DFT results

cubic Mg3Ni2Ga (space group Fd-3m); r2SCAN meta-GGA; unit cell volume 1487 Å³; number of formula units Z 16
cubic SrMg3O4 (space group Pm-3m); r2SCAN meta-GGA; volume of the conventional unit cell (8 atoms) 95.32 Å³